Calculated properties

r²SCAN run on a-Mo3W2 (remark: a learned potential made the glass; some cells are partly ordered; this method failed its lab check) finished: total thermal conductivity at 300 K = 7.37 W/(m K), electronic thermal conductivity at 300 K = 6.70 W/(m K), vibrational thermal conductivity at 300 K = 0.67 W/(m K)